Simulation summary

LaBrCl (space group I4mm) by r2SCAN+rVV10 → total magnetic moment 0.00 μB per formula unit
L12 AuNi3 by PBEsol (remark: another spin order may be lower) → total magnetic moment 1.44 μB per formula unit
Heusler Fe2MnSi by r2SCAN → total magnetic moment 0.00 μB per formula unit
InAl2As3 (space group I-42d) by r2SCAN+rVV10 → total magnetic moment 0.00 μB per formula unit
Na3Zn2O4 (space group Pnnm) by r2SCAN (remark: the magnetic order is undecided) → total magnetic moment 1.0 μB per formula unit
Lu2Mo3O12 (space group I41/a) by r2SCAN → total magnetic moment 0.00 μB per formula unit
MnTaSe3 (space group P21/m, #11) by HISS → total magnetic moment 0.00 μB per formula unit
K2CuTaSe4 (space group Fddd) by r2SCAN → total magnetic moment 0.00 μB per formula unit
Pr2Zr2O5S2 (space group I4/mmm, #139) by PBEsol+SOC (remark: another spin order may be lower) → total magnetic moment 3.93 μB per formula unit
infinite-layer CaFeO2 (space group P4/mmm, #123) by r2SCAN (remark: other calculations of this phase find no net moment) → total magnetic moment 4.0 μB per formula unit
scandium monophosphide (space group P63/mmc, #194) by r2SCAN+rVV10 → total magnetic moment 0.00 μB per formula unit
népouite (1:1 nickel phyllosilicate) (space group P31m, #157) by r2SCAN+U+rVV10 (remark: the magnetic order is undecided) → total magnetic moment 6.00 μB per formula unit